1. MoCr4Pt in F-43m: DFT-r2SCAN (remark: metallic, and in good metals electrons carry most of the heat) speed of longitudinal sound waves 5.56 km s⁻¹, shear wave velocity 3.02 km s⁻¹, Debye sound velocity v<sub>D</sub> 3.37 km s⁻¹, T<sub>D</sub> 430 K, κ<sub>L</sub>,min 1.2 W/m·K